DFT results

| crystal | method | work of separation [J/m²] | shortest distance across [Å] | interface dipole [eV] |
|---|---|---|---|---|
| GaGeTe (0001)/BaSnO3 (100) | r2SCAN+rVV10 | 0.378 | 3.24 | -0.518 |